{"compound": "Pt2FeAl", "space_group": "P4/mmm", "method": "r²SCAN", "stiffness matrix element C11 [GPa]": 396, "stiffness matrix element C12 [GPa]": 76.1, "stiffness matrix element C13 [GPa]": 162, "stiffness matrix element C33 [GPa]": 297, "stiffness matrix element C44 [GPa]": 96.0, "stiffness matrix element C66 [GPa]": 64.9}
{"compound": "Ag2HgGeTeSe3", "space_group": "Cm", "method": "r2SCAN+rVV10", "stiffness matrix element C44 [GPa]": 18.9, "stiffness matrix element C55 [GPa]": 16.2, "stiffness matrix element C66 [GPa]": 7.1, "stiffness matrix element C15 [GPa]": 3.2, "stiffness matrix element C25 [GPa]": 4.2, "stiffness matrix element C35 [GPa]": 3.0}
{"compound": "orthorhombic aluminum tungstate", "method": "r²SCAN", "stiffness matrix element C44 [GPa]": 52.6, "stiffness matrix element C55 [GPa]": 35.6, "stiffness matrix element C66 [GPa]": 33.0}
{"compound": "MgNi6Al3", "space_group": "P21/m", "method": "r²SCAN", "stiffness matrix element C44 [GPa]": 80.0, "stiffness matrix element C55 [GPa]": 49.4, "stiffness matrix element C66 [GPa]": 107, "stiffness matrix element C15 [GPa]": -52.3, "stiffness matrix element C25 [GPa]": 22.8, "stiffness matrix element C35 [GPa]": 21.5}
{"compound": "Ti4MoRu3", "space_group": "P4/mmm", "method": "r²SCAN", "stiffness matrix element C11 [GPa]": 375, "stiffness matrix element C12 [GPa]": 153, "stiffness matrix element C13 [GPa]": 124, "stiffness matrix element C33 [GPa]": 387, "stiffness matrix element C44 [GPa]": 76.0, "stiffness matrix element C66 [GPa]": 76.1}
{"compound": "LiTlNd2Mo4O16", "space_group": "C2/c", "method": "r²SCAN", "stiffness matrix element C46 [GPa]": -3.6}
{"compound": "Zn2SnSe4", "space_group": "I-4", "method": "r2SCAN+rVV10", "stiffness matrix element C11 [GPa]": 62.5, "stiffness matrix element C12 [GPa]": 37.4, "stiffness matrix element C13 [GPa]": 31.7, "stiffness matrix element C33 [GPa]": 62.0, "stiffness matrix element C44 [GPa]": 32.2, "stiffness matrix element C66 [GPa]": 38.7}
{"compound": "AlSiSe3", "space_group": "P-31m", "method": "r2SCAN+rVV10", "stiffness matrix element C11 [GPa]": 143, "stiffness matrix element C12 [GPa]": 36.7, "stiffness matrix element C13 [GPa]": 7.5, "stiffness matrix element C33 [GPa]": 32.5, "stiffness matrix element C44 [GPa]": 6.0, "stiffness matrix element C15 [GPa]": 2.1}
{"compound": "Sc2RhPtGa4", "space_group": "Amm2", "method": "r²SCAN", "stiffness matrix element C11 [GPa]": 145, "stiffness matrix element C12 [GPa]": 118, "stiffness matrix element C13 [GPa]": 91.9, "stiffness matrix element C22 [GPa]": 206, "stiffness matrix element C23 [GPa]": 94.7, "stiffness matrix element C33 [GPa]": 201}
{"compound": "Pd3Au2Zn", "space_group": "Cmmm", "method": "r²SCAN", "stiffness matrix element C11 [GPa]": 264, "stiffness matrix element C12 [GPa]": 79.5, "stiffness matrix element C13 [GPa]": 146, "stiffness matrix element C22 [GPa]": 254, "stiffness matrix element C23 [GPa]": 157, "stiffness matrix element C33 [GPa]": 180}
{"compound": "GdYO3", "space_group": "Pnma", "method": "r²SCAN", "stiffness matrix element C11 [GPa]": 300, "stiffness matrix element C12 [GPa]": 116, "stiffness matrix element C13 [GPa]": 99.3, "stiffness matrix element C22 [GPa]": 164, "stiffness matrix element C23 [GPa]": 111, "stiffness matrix element C33 [GPa]": 251}
{"compound": "La2YMgCo", "space_group": "P4/mmm", "method": "r²SCAN", "stiffness matrix element C11 [GPa]": 66.5, "stiffness matrix element C12 [GPa]": 31.9, "stiffness matrix element C13 [GPa]": 28.9, "stiffness matrix element C33 [GPa]": 73.1, "stiffness matrix element C44 [GPa]": 17.2, "stiffness matrix element C66 [GPa]": 20.3}